Simulation summary

Within r2SCAN+U, Am$_{2}$TiO$_{3}$ (space group Immm) is found to have a net moment of 0.00 μB per formula unit.
MnCrB$_{4}$ (space group P6/mmm) was studied in MS-PBEl, where its net moment equals 4.12 μB per formula unit.
Within r2SCAN+rVV10, BaTiF6 (space group R-3m) is found to have a net moment of 0.00 μB per formula unit.
SnVF$_{4}$ (space group P6$_{3}$/mmc) was studied in r2SCAN+U+rVV10 (remark: the magnetic order is undecided), where its net moment equals 0.00 μB per formula unit.
Within HSE06, NaZr$_{2}$NbN$_{4}$ (space group Cmmm) is found to have a net moment of 0.37 μB per formula unit.
Ra$_{3}$BaCo$_{4}$O$_{12}$ (space group Cm) was studied in r2SCAN+U, where its net moment equals 2.0 μB per formula unit.
Within rev-vdW-DF2, Cs4Br3F2 (space group P-1) is found to have a net moment of 0.00 μB per formula unit.
Within HSE06+D3, AlNOF$_{4}$ (space group P2$_{1}$) is found to have a net moment of 0.00 μB per formula unit.
Within SCAN+rVV10, Mn4Rh4CuIr3Si4 (space group P-43m) (remark: another spin order may be lower) is found to have a net moment of 18.75 μB per formula unit.
Within PBEsol, Rb$_{2}$MnI$_{6}$ (space group Fm$\bar{3}$m) (remark: other calculations of this phase find no net moment) is found to have a net moment of 3.11 μB per formula unit.
NaNdTiO$_{4}$ (space group P4/nmm) was studied in r2SCAN (remark: 4f moments left out), where its net moment equals 0.00 μB per formula unit.
Within PBEsol, Mn2AlB2 MAB phase (space group Cmmm) (remark: other calculations of this phase find no net moment) is found to have a net moment of 0.67 μB per formula unit.